First-principles data

With r2SCAN, we obtain for ZrFeSi (P4/nmm) a shear modulus G of 85.2 GPa, a Young's modulus E of 214 GPa, a lateral contraction ratio ν of 0.26, a ρ<sub>calc</sub> of 6.20 g/cm3, a bulk modulus of elasticity of 147 GPa and a universal anisotropy index A^U of 1.2.
Calculations on RbMnO<sub>2</sub> (P-1) with r2SCAN+U yield a ΔE to next VB (same spin) of 0.00 eV.
With r2SCAN, we obtain for NaLiPtCuSn<sub>2</sub> (P2<sub>1</sub>/c) a volume per atom of 20 Å³ per atom.
Calculations on HoPtIn (P-62m) with r2SCAN yield an ε′(633 nm) of 4.7 and an ε<sub>2</sub> at 633 nm of 18.
Calculations on BaSrNb2O6 (Fm-3m) (at 7.5 GPa) with HSE06 yield a volume per atom of 13 Å³ per atom.
Calculations on Ca3Mg4Pt4 (Immm) with r2SCAN yield a density of states at the Fermi level of 0.34 per eV per atom.
Calculations on substitutional zinc on the magnesium site in Mg<sub>2</sub>MnRh<sub>3</sub> (P4/mmm) (substituted fraction x = 1/8) with r2SCAN yield a length of lattice vector a of 3.054 Å, a length of lattice vector c of 9.204 Å, an average distance from the dopant site to its 14 nearest neighbors of 2.813 Å and a relative change in mean atomic volume of -0.976 %.
With r2SCAN, we obtain for GdNi<sub>3</sub>Co<sub>4</sub>O<sub>12</sub> (Im-3) (remark: the magnetic order is undecided) a net magnetic moment μ of 0.3 μ_B/atom.
With r2SCAN with HSE06 band edges, we obtain for substitutional lead on the bismuth site in Bi<sub>3</sub>In<sub>5</sub>S<sub>12</sub> (C2/m) (Wyckoff position 4i (0.45, 0, 0.29)) a (+/−) CTL above the VBM of 0.14 eV and a (+/−) CTL below the CBM of 1.94 eV.
Calculations on CsOsF<sub>6</sub> (cesium hexafluoroosmate(V)) (R-3m) with r2SCAN (remark: doubtful: two programs disagree under PBEsol) yield a mean distance d<sub>avg</sub> of the 6 nearest atoms from the Os site of 1.900 Å.
Calculations on Hf<sub>3</sub>Ir<sub>3</sub>GaGe<sub>2</sub> (P-62m) with r2SCAN yield a DOS at the Fermi level (SOC included) of 0.33 per eV per atom.
With r2SCAN+rVV10, we obtain for Eu3Bi2S4F4 (I4/mmm) a d ln M/d ln V of 0.04 and a bulk modulus of elasticity of 66.9 GPa.
Calculations on FeVF4 (Cmmm) (temperature: 300) with Boltzmann equation in r2SCAN+U (remark: without scattering by spins) yield a κ<sub>l</sub>,avg at T = 300 K from r²SCAN+U of 10.0 W/mK, a r2SCAN+U BTE phonon thermal conductivity κ<sub>ph</sub> in the direction of poorest heat conduction at 300 K of 7.68 W/mK and a κ<sub>L</sub>,max/κ<sub>L</sub>,min at 300 K from the r²SCAN+U phonon BTE of 1.85.
Calculations on LaNi<sub>2</sub>GeAs (P4/nmm) with r2SCAN yield an unscreened intraband plasma energy of 4.39 eV, a smallest principal Drude plasma energy ħω_p of 3.68 eV, a lowest plasmon energy ħω_pl of 15.51 eV, a solar absorptance at zero transmittance of 47 %, a light transmittance τ<sub>v</sub> of a 10 nm layer of 34 % and a hyperbolic spectral bandwidth Δ(ħω) of 0.00 eV.
With r2SCAN, we obtain for Mg<sub>4</sub>Sb<sub>2</sub>O<sub>9</sub> (P-3c1) a one-dimensional rms displacement of Mg atoms at 0 K of 0.049 Å, a one-dimensional rms displacement of Sb atoms at 0 K of 0.028 Å and a one-dimensional rms displacement of O atoms at 0 K of 0.052 Å.
Calculations on CsMnPO3F3 (P21) with r2SCAN+U shifted to the HSE06 gap yield a real part of the refractive index at 589 nm with the electric field 32° off the a axis of 1.58, a refractive index n<sub>b</sub> at 589 nm of 1.61 and an index of refraction at 589 nm for light polarized 42° from the c-axis of 1.63.
With r2SCAN, we obtain for ZnRuO4 (P2/c) (at 600 K) a median heat-carrier speed in the least thermally conductive direction of 2.0 km s⁻¹ and a median lifetime of heat-carrying phonons along the direction of lowest thermal conductivity of 2.9 ps.
With r2SCAN, we obtain for Co<sub>4</sub>PtNi<sub>8</sub> (C2/m) an E<sub>form</sub> of 0.0 eV atom⁻¹.
With r2SCAN, we obtain for Mg<sub>4</sub>Pd<sub>5</sub>Au<sub>4</sub> (I4/m) a maximum ρλ over the transport axes of 14.7 ×10⁻¹⁶ Ω m².
Calculations on Ba6AgAu (R-3) with r2SCAN yield a shear modulus G of 6.6 GPa, a Young's modulus E of 16.7 GPa, a lateral contraction ratio ν of 0.26, a ρ<sub>calc</sub> of 4.27 g/cm3, a bulk modulus of elasticity of 11.7 GPa and a universal anisotropy index A^U of 0.28.
With r2SCAN, we obtain for HoBe<sub>3</sub>As<sub>3</sub> (R-3) an electron effective mass of 0.44 m₀.
With LAK, we obtain for Cs<sub>3</sub>Rb<sub>3</sub>Bi<sub>2</sub> (P3m1) a density of states within about 0.2 eV of the Fermi energy of 0.525 states/eV per atom.
With r2SCAN, we obtain for Ca3Ni6Sb4As2 (Immm) a lightness in the CIE L*a*b* color space of 75, an a* value of -2, a color parameter b* of 14 and a chroma (C*<sub>ab</sub>) of 14.
With HSE06, we obtain for RhAsP (P2<sub>1</sub>) a calculated minimum direct energy gap of 0.93 eV and a bandgap calculated with spin–orbit coupling (SOC) of 0.86 eV.
Calculations on Pd12CuAl3 (P4/mmm) with r2SCAN yield a σ<sub>abs</sub>/V for a small spherical nanoparticle in water at λ = 400–700 nm of 16 μm²/μm³ and a σ<sub>abs</sub>/V for a small spherical nanoparticle in water at λ = 700–1350 nm of 4.7 μm²/μm³.
Calculations on La2MnZnN (P4/mmm) with r2SCAN yield a Zn 3d orbital occupancy per atom of 9.9, a DOS-weighted average of E − E<sub>F</sub> over occupied Zn 3d states of -7.23 eV, a N 2p orbital occupancy per atom of 4.1 and a DOS-weighted average of E − E<sub>F</sub> over occupied N 2p states of -4.01 eV.
With SOGGA, we obtain for CdSe (cadmium selenide) (P3<sub>1</sub>21) a lowest ω<sub>opt</sub>(Γ) (< 0 if imaginary) of 24.09 1/cm.
With r2SCAN with HSE06 band edges, we obtain for O vacancy in Ba2TiSnO6 (Fm-3m) (in the growth that favours it most) (remark: further charges may be stable) a defect formation energy E^f for a mid-gap Fermi level of 0.62 eV.
Calculations on Ba2STe (R3m) with LDA yield a volume per atom of 47 Å³ per atom.
With derived from the RPA on the spins' coupling (on r2SCAN+U's orbitals), we obtain for CuFeO<sub>3</sub> (R-3) a ΔE<sub>RPA</sub> = E(FM) − E(lowest antiparallel order) of 260 meV per magnetic atom.
Calculations on La3WO7 (P21/m) with r2SCAN+U yield an electron m* (∥ b) of 1.1 m₀, an electron mass parallel to the a-axis of 2.4 m₀ and an electron effective mass perpendicular to the ab plane of 38 m₀.
With r2SCAN with HSE06 band edges, we obtain for an aluminum monovacancy in Al<sub>5</sub>As<sub>3</sub>S<sub>3</sub> (Pmm2) (Wyckoff site 1a, (x, y, z) = (0, 0, 0), atomic chemical potentials minimizing the defect formation energy) (remark: further charges may be stable) a formation energy at the VBM for charge state +1 of 2.34 eV, a formation energy at the VBM for charge state -2 of 4.94 eV and a formation energy at the VBM for charge state -3 of 6.72 eV.